Crystal, Space group, Functional, Result
In3P2As, "P3m1, no. 156", PET-MAD-S 1.6 (machine-learned potential), unit cell volume (Z = 1) 159.5 Å³
Cd4HgS2Se3, Cm, r²SCAN, unit cell volume 552.4 Å³; number of atoms in the cell 20; volume per atom 27.62 Å³
ilmenite-type NaNbO3, -, AM05, unit cell volume (hexagonal axes) 391.7 Å³; number of formula units Z 6
GaC, "P21/c, no. 14", r2SCAN+rVV10, unit cell volume 1166 Å³; number of formula units Z 40